DFT (r2SCAN) gives Ni2RhTe4 (space group Imma) an energy above the convex hull of 3 meV per atom, a cohesive energy per atom of 3.72 eV/atom, a density of states at the Fermi level of 0.52 per eV per atom, a Sommerfeld constant without mass enhancement of 8.61 mJ/(mol K²), a D_calc of 7.77 g/cm3 and a SOC-corrected formation energy of -0.311 eV/atom.

PBEsol+DMFT gives V4WCr3N4 (space group Amm2, No. 38) a Sommerfeld coefficient of 15.70 mJ/(mol K²).

DFT (r2SCAN) gives Am4Pd3Au (space group Pmm2) a cohesive energy per atom of 3.80 eV/atom, a density of states at the Fermi level of 0.61 per eV per atom, a Sommerfeld constant without mass enhancement of 11.52 mJ/(mol K²), a D_calc of 12.57 g/cm3 and a SOC-corrected formation energy of -0.709 eV/atom.

DFT (r2SCAN) predicts that Mg8AgZn2 (space group Immm, No. 71) has an energy above the convex hull of 35 meV per atom, a cohesive energy per atom of 1.83 eV/atom, a density of states at the Fermi level of 0.30 per eV per atom, a Sommerfeld constant without mass enhancement of 7.7 mJ/(mol K²) and a D_calc of 3.29 g/cm3.

r²SCAN+rVV10 predicts that AgSnSb (space group F-43m, No. 216) has an energy above the convex hull of 132 meV per atom, a cohesive energy per atom of 3.02 eV/atom, a density of states at the Fermi level of 0.22 per eV per atom, a Sommerfeld constant without mass enhancement of 1.59 mJ/(mol K²), a D_calc of 7.46 g/cm3 and a SOC-corrected formation energy of 0.126 eV/atom.

DFT (r2SCAN) gives GdGaGe2O7 (space group P21/c, No. 14) a phonon entropy at 50 K of 13 J/(mol K), a phonon entropy at 100 K of 53 J/(mol K), a phonon entropy at 200 K of 138 J/(mol K), a phonon entropy at 298 K of 210 J/(mol K), a phonon entropy at 600 K of 370 J/(mol K) and a phonon entropy at 1000 K of 502 J/(mol K).

DFT (r2SCAN) gives CaMn6Ge6 (space group Immm) an energy above the convex hull of 72 meV per atom, a cohesive energy per atom of 3.66 eV/atom, a density of states at the Fermi level of 0.41 per eV per atom, a Sommerfeld constant without mass enhancement of 12.6 mJ/(mol K²) and a D_calc of 6.50 g/cm3.

r²SCAN+rVV10 predicts that Ba4Ga4SnSe12 (space group P-421c) has a phonon entropy at 50 K of 143 J/(mol K), a phonon entropy at 100 K of 357 J/(mol K), a phonon entropy at 200 K of 659 J/(mol K), a phonon entropy at 298 K of 855 J/(mol K), a phonon entropy at 600 K of 1212 J/(mol K) and a phonon entropy at 1000 K of 1478 J/(mol K).

DFT (r2SCAN) predicts that Ti2AgSn (space group P4/mmm, No. 123) has an energy above the convex hull of 58 meV per atom, a cohesive energy per atom of 4.10 eV/atom, a density of states at the Fermi level of 0.29 per eV per atom, a Sommerfeld constant without mass enhancement of 2.72 mJ/(mol K²), a D_calc of 7.35 g/cm3 and a SOC-corrected formation energy of -0.230 eV/atom.

DFT (r2SCAN) predicts that Ti5Ga2As (space group Amm2, No. 38) has an energy above the convex hull of 0.0 meV per atom, a cohesive energy per atom of 4.68 eV/atom, a density of states at the Fermi level of 0.58 per eV per atom, a Sommerfeld constant without mass enhancement of 11.04 mJ/(mol K²) and a D_calc of 5.85 g/cm3.

DFT (r2SCAN) gives Rh3Ir2Cu (space group P4/mmm) an energy above the convex hull of 31 meV per atom, a cohesive energy per atom of 5.73 eV/atom, a density of states at the Fermi level of 1.03 per eV per atom, a Sommerfeld constant without mass enhancement of 14.58 mJ/(mol K²), a D_calc of 15.44 g/cm3 and a SOC-corrected formation energy of -0.001 eV/atom.

DFT (r2SCAN) predicts that Y(SeO3)F (space group P21/c, No. 14) has a phonon entropy at 50 K of 9.0 J/(mol K), a phonon entropy at 100 K of 34.2 J/(mol K), a phonon entropy at 200 K of 87.0 J/(mol K), a phonon entropy at 298 K of 129.6 J/(mol K), a phonon entropy at 600 K of 220.8 J/(mol K) and a phonon entropy at 1000 K of 294.0 J/(mol K).

DFT (r2SCAN) gives Mn5Si (space group P4/mmm, No. 123) an energy above the convex hull of 106 meV per atom, a cohesive energy per atom of 3.55 eV/atom, a density of states at the Fermi level of 0.56 per eV per atom, a Sommerfeld constant without mass enhancement of 7.92 mJ/(mol K²) and a D_calc of 6.43 g/cm3.

r²SCAN, quasi-harmonic to first order, at constant pressure, with the electrons' part, if any predicts that Hf11Au6N6 (space group Pmmn, No. 59) has a r2SCAN isobaric heat capacity at 300 K of 515 J/(mol K).

DFT (r2SCAN) predicts that Ce6Mg23P (space group Fm-3m, No. 225) has an energy above the convex hull of 0.0 meV per atom, a cohesive energy per atom of 2.42 eV/atom, a density of states at the Fermi level of 0.60 per eV per atom, a Sommerfeld constant without mass enhancement of 42.6 mJ/(mol K²) and a D_calc of 3.09 g/cm3.

DFT (r2SCAN) gives Pd2Zn (space group Pnma, No. 62) a constant-volume heat capacity (Cv, 50 K) of 25.2 J/(mol K), a constant-volume heat capacity (Cv, 100 K) of 52.5 J/(mol K), a constant-volume heat capacity (Cv, 200 K) of 67.8 J/(mol K), a constant-volume heat capacity (Cv, 298 K) of 71.4 J/(mol K), a constant-volume heat capacity (Cv, 600 K) of 74.1 J/(mol K) and a constant-volume heat capacity (Cv, 1000 K) of 74.4 J/(mol K).

DFT (r2SCAN) gives Ba2ScInO6 (space group Fm-3m) an energy above the convex hull of 118 meV per atom, a cohesive energy per atom of 5.28 eV/atom, a density of states at the Fermi level of 0.60 per eV per atom, a Sommerfeld constant without mass enhancement of 14.2 mJ/(mol K²) and a D_calc of 5.92 g/cm3.

r²SCAN+rVV10 predicts that Pt2PoSe3 (space group C2/m) has an energy above the convex hull of 48 meV per atom, a cohesive energy per atom of 4.15 eV/atom, a density of states at the Fermi level of 0.10 per eV per atom, a Sommerfeld constant without mass enhancement of 1.50 mJ/(mol K²), a D_calc of 9.32 g/cm3 and a SOC-corrected formation energy of -0.317 eV/atom.

PBEsol+DMFT predicts that CoAl7 (space group P2/m, No. 10) (on the lattice of AgAl7) has a Sommerfeld coefficient of 12.024 mJ/(mol K²).

DFT (r2SCAN) gives CaLa2Pd3 (space group P4/mmm, No. 123) an energy above the convex hull of 58 meV per atom, a cohesive energy per atom of 4.46 eV/atom, a density of states at the Fermi level of 0.55 per eV per atom, a Sommerfeld constant without mass enhancement of 7.86 mJ/(mol K²) and a D_calc of 7.41 g/cm3.

r²SCAN+U gives ordered K0.5Li0.5MnSi2O6 (space group C2/m, No. 12) a phonon entropy at 50 K of 9 J/(mol K), a phonon entropy at 100 K of 36 J/(mol K), a phonon entropy at 200 K of 100 J/(mol K), a phonon entropy at 298 K of 158 J/(mol K), a phonon entropy at 600 K of 294 J/(mol K) and a phonon entropy at 1000 K of 411 J/(mol K).

PBEsol+DMFT gives NiAl5 (space group I4/mcm, No. 140) a Sommerfeld coefficient of 2.868 mJ/(mol K²).

r²SCAN+rVV10 gives alpha-ThCl4 a phonon entropy at 50 K of 22.5 J/(mol K), a phonon entropy at 100 K of 63.0 J/(mol K), a phonon entropy at 200 K of 130.0 J/(mol K), a phonon entropy at 298 K of 175.0 J/(mol K), a phonon entropy at 600 K of 259.5 J/(mol K) and a phonon entropy at 1000 K of 323.0 J/(mol K).

DFT (r2SCAN) predicts that YNi2Sn2 (space group P4/nmm, No. 129) has an energy above the convex hull of 14 meV per atom, a cohesive energy per atom of 4.49 eV/atom, a density of states at the Fermi level of 0.50 per eV per atom, a Sommerfeld constant without mass enhancement of 5.85 mJ/(mol K²), a D_calc of 7.72 g/cm3 and a SOC-corrected formation energy of -0.503 eV/atom.